hexagonal CeB2 [P6/mmm, No. 191] was studied in phonons alone in PBEsol, at 300 K, where its electron λ_mfp(300 K) equals 4.7 nm.
Within phonons alone in PBEsol, at 300 K, tetragonal In5CoYb [P4/mmm, No. 123] is found to have an electron λ_mfp(300 K) of 13.9 nm.
θ-Ga2Cu was studied in phonons alone in PBEsol, at 300 K, where its electron λ_mfp(300 K) equals 14.1 nm.
Within phonons alone in PBEsol, at 300 K, tetragonal ThPtTe [P4/nmm, No. 129] is found to have an electron λ_mfp(300 K) of 12.9 nm.